First-principles data

ilmenite ZnSnO₃ | PBEsol+D3(BJ) | unit cell volume (hexagonal axes, 30 atoms) 340.4 Å³
ZrHf₃O₈ [Pmm2] | DFT (PBE) | unit-cell volume 248.0 Å³ | number of formula units Z 1
CsScCl₃ [Pm3̄m] | DFT (PBEsol) | conventional cell volume 130.4 Å³ | number of atoms in the cell 5
Ru₂B₃C [Fmm2] | DFT (LDA) | unit cell volume 410.2 Å³ | number of formula units Z 8 | volume per atom 8.545 Å³